When Ag2GaBO4(100) (I-4) (7.3 Å film) is calculated with r2SCAN+rVV10, the surface electron affinity is 4.59 eV.
We ran r2SCAN with HSE06 band edges on the H interstitial in Sr2ZnN2 (I4/mmm) (in the growth that favours it most) (remark: further charges may be stable) and found that its formation energy in the +1 charge state with the Fermi level at the valence band maximum is -0.49 eV and its formation energy in the -1 charge state with the Fermi level at the valence band maximum is 2.31 eV.
We ran HSE06 on NaTl3Mn2Cl9 (P-3m1) and found that its calculated energy gap for one spin direction is 5.10 eV.
We ran r2SCAN on Ba2Sr(BO3)2 (C2/m) and found that its formation energy from the elements is -3.05 eV atom⁻¹.